Calculated properties

bismuth(III) selenide (Bi₂Se₃) (space group P3̄m1); r²SCAN+rVV10 and r²SCAN; electron Fröhlich parameter αe: 0.569; polaron binding energy E_pol (electron): 11 meV; effective mass of the electron polaron: 0.18 m₀; hole Fröhlich coupling constant: 0.885; polaronic binding energy of a hole: 17 meV; polaron-renormalised hole mass: 0.53 m₀
ordered CdSe₀.₇₅S₀.₂₅ (space group Pmn2₁); r²SCAN+rVV10 and r²SCAN; electron Fröhlich parameter αe: 0.421; polaron binding energy E_pol (electron): 12 meV; effective mass of the electron polaron: 0.12 m₀; hole Fröhlich coupling constant: 1.12; polaronic binding energy of a hole: 32 meV
GaSbS₃ (space group Pnma); r²SCAN+rVV10 and r²SCAN; electron Fröhlich parameter αe: 1.80; polaron binding energy E_pol (electron): 43 meV; effective mass of the electron polaron: 0.94 m₀; hole Fröhlich coupling constant: 2.78; polaronic binding energy of a hole: 64 meV; mean LO phonon frequency ωLO: 24 meV
layered perovskite potassium tetrafluorozincate; r2SCAN; electron Fröhlich parameter αe: 4.51; polaron binding energy E_pol (electron): 198 meV; effective mass of the electron polaron: 1.6 m₀; hole Fröhlich coupling constant: 7.78; mean LO phonon frequency ωLO: 41 meV
CsNa₂Be₆(BO₃)₅ (space group C2); r2SCAN; electron Fröhlich parameter αe: 3.47; polaron binding energy E_pol (electron): 200 meV; effective mass of the electron polaron: 1.2 m₀; mean LO phonon frequency ωLO: 55 meV
SrB2S4 (space group R-3); r2SCAN; electron Fröhlich parameter αe: 4.42; polaron binding energy E_pol (electron): 110 meV; mean LO phonon frequency ωLO: 23 meV
Ba₂GaSbS₅ (space group Pnma); r²SCAN+rVV10 and r²SCAN; electron Fröhlich parameter αe: 1.70; polaron binding energy E_pol (electron): 51 meV; mean LO phonon frequency ωLO: 29 meV
SrMgNiH4 (space group P213); r2SCAN; electron Fröhlich parameter αe: 2.67; polaron binding energy E_pol (electron): 95 meV; effective mass of the electron polaron: 3.0 m₀; hole Fröhlich coupling constant: 3.32; polaronic binding energy of a hole: 119 meV; polaron-renormalised hole mass: 5.0 m₀